First-principles data

r2SCAN+U gives AgCrO2F2 in P2_1/m an elastic stiffness constant C11 of 88.7 GPa, an elastic stiffness constant C12 of 68.0 GPa, an elastic stiffness constant C13 of 48.7 GPa, an elastic stiffness constant C22 of 177 GPa, an elastic stiffness constant C23 of 59.6 GPa and an elastic stiffness constant C33 of 102 GPa. r2SCAN+rVV10 with HSE06 band edges predicts that P-3m1 lanthanum oxysulfide (01-11)/F-43m cadmium telluride (110) has a valence band discontinuity ΔEv (positive if higher in the film) of -1.38 eV and a conduction band discontinuity ΔEc (positive if higher in the film) of 1.41 eV.